Calculated properties

formula  space group  case  theory  remark  result
AgCuInF6  C2/c  -  r²SCAN shifted to the HSE06 gap  -  refractive index at 589 nm for light polarized at 43° to a 1.52; refractive index n along [010] at λ = 589 nm 1.61; refractive index (589 nm, 44° from c) 1.62
Pd9NiIn2  P4/mmm  -  PET-OMat-S (machine-learned potential)  -  volume per atom 15.7 Å³ per atom
PdSe  P42/mbc  -  rVV10  -  formation energy per atom -0.28 eV/atom
Co3CrO8  C2/m  -  r²SCAN+U+rVV10  -  μ_0M_s 0.29 T
ReF5  C2/c  -  r²SCAN+rVV10  -  ΔE to next VB (same spin) 0.03 eV
PdS6Br2  P-1  uniaxial strain ∥ [001]: +1%  DFT (LDA)  -  harmonic mean of the directional hole effective masses 1.332 m_0
LaSiO glass (atomic ratio La:Si:O = 18.2:18.2:63.6)  -  S replacing O (S_{O}), site-averaged  DFT-HSE06  this method failed its lab check; a learned potential made the glass  E(+2/0) - E_VBM 1.89 eV; E_CBM - E(+2/0) 3.95 eV
rutile GeO2  -  -  the Bethe-Salpeter equation (on r²SCAN's bands)  -  BSE binding energy of the lowest singlet exciton 0.234 eV; E(first non-dark singlet) − E(S1) 234 meV; E(S1) − E(T1) 14.6 meV
CuHg2BSe2S2  C2  1/1 superlattice  DFT-PBEsol  -  formation energy per atom -0.21 eV/atom
K3ZnFe2F9  C2  -  r²SCAN+U  -  average Bader volume of K 18.1 Å3; average Bader volume of Zn 8.3 Å3; average Bader volume of Fe 9.2 Å3; average Bader volume of F 13.9 Å3
YAs3O9  Cc  -  DFT-r2SCAN  -  electron polaron coupling constant α 2.65; polaronic binding energy of a conduction electron 163 meV; e⁻ polaron eff. mass 1.1 m_0; Fröhlich α (holes) 7.35; effective LO phonon energy ħω_LO 59 meV
Fe2Ni7Zn2  P-1  -  r²SCAN + spin-orbit coupling  -  magnetic anisotropy energy density 0.21 MJ/m³; magnetocrystalline anisotropy field μ₀H_A 0.57 T; hardness parameter κ 0.56; upper bound on (BH)_max 164 kJ/m³; spin magnetisation 0.91 T
PbCdSn2Sb4  I-4  ε_biax = +1.6% in the (001) plane  DFT-r2SCAN  without LO-TO splitting  highest phonon wavenumber at q = 0 (without LO–TO splitting) 169 cm^-1
Ba2Ag2Au  Amm2  -  DFT-r2SCAN  -  Ba 5d partial density of states at the Fermi level per eV per Ba atom 0.79; Ag 4d partial density of states at the Fermi level per eV per Ag atom 0.029; Au 5d partial density of states at the Fermi level per eV per Au atom 0.045
ZrPd5Au6  Immm  -  DFT-r2SCAN  -  principal component of the electric field gradient at the zirconium site 2.05 ×10²¹ V/m²; zirconium electric field gradient (EFG) asymmetry parameter 0.72; size of the Zr NMR quadrupolar coupling CQ 8.73 MHz; max. NQR freq. (Zr) 2.42 MHz
CuAmW2O8  P-1  -  DFT-r2SCAN  -  mean net atomic charge of Cu from Bader analysis 0.84 e; mean net atomic charge of Am from Bader analysis 2.24 e; mean net atomic charge of W from Bader analysis 3.04 e; mean net atomic charge of O from Bader analysis -1.15 e